Calculated properties

We ran r²SCAN on Ag3F7Sn (Cm) and found that its minimum Sn–F interatomic distance is 1.97 Å and its minimum Ag–F interatomic distance is 2.34 Å.
When AlGe3Mo2 (P1) is calculated with r²SCAN, the minimum Al–Ge interatomic distance is 2.57 Å and the minimum Mo–Ge interatomic distance is 2.58 Å.
When LiPaNi4 (F-43m) is calculated with r²SCAN, the nearest-neighbour Ni–Ni distance is 2.39 Å, the minimum Li–Ni interatomic distance is 2.83 Å and the minimum Pa–Ni interatomic distance is 2.83 Å.
When MnPtRh6 (P4/mmm) is calculated with r²SCAN, the nearest-neighbour Rh–Rh distance is 2.67 Å, the minimum Mn–Rh interatomic distance is 2.69 Å and the minimum Rh–Pt interatomic distance is 2.70 Å.
We ran r²SCAN on CeGe4Ni2Sr (Amm2) and found that its minimum Ni–Ge interatomic distance is 2.31 Å, its minimum Ce–Ge interatomic distance is 3.14 Å and its minimum Sr–Ge interatomic distance is 3.20 Å.
We ran r²SCAN on In6PdPt10 (C2/m) and found that its minimum Pt–In interatomic distance is 2.70 Å, its minimum Pd–In interatomic distance is 2.77 Å and its nearest-neighbour Pt–Pt distance is 2.79 Å.
We ran r2SCAN+U on Na6Cu9(PO4)8 (P-1) and found that its minimum P–O interatomic distance is 1.53 Å, its minimum Cu–O interatomic distance is 1.89 Å and its minimum Na–O interatomic distance is 2.23 Å.
When AlSi3Sr4 (Pmm2) is calculated with r²SCAN, the nearest-neighbour Si–Si distance is 2.52 Å, the minimum Al–Si interatomic distance is 2.55 Å, the minimum Sr–Si interatomic distance is 3.30 Å and the minimum Sr–Al interatomic distance is 3.34 Å.
We ran r2SCAN+rVV10 on Cd2Cl9K3Sr (P-3m1) and found that its minimum Cd–Cl interatomic distance is 2.55 Å, its minimum Sr–Cl interatomic distance is 2.81 Å and its minimum K–Cl interatomic distance is 3.29 Å.
We ran r²SCAN on Ag2Cu3In8 (Cmmm) and found that its minimum Cu–In interatomic distance is 2.77 Å and its minimum Ag–In interatomic distance is 2.80 Å.
We ran r²SCAN on CuRhTa (Ama2) and found that its minimum Ta–Rh interatomic distance is 2.62 Å and its minimum Ta–Cu interatomic distance is 2.67 Å.
We ran r²SCAN on AlHfLaPt2 (I-4m2) and found that its minimum Hf–Pt interatomic distance is 2.65 Å, its minimum Pt–Al interatomic distance is 2.65 Å and its minimum La–Pt interatomic distance is 3.30 Å.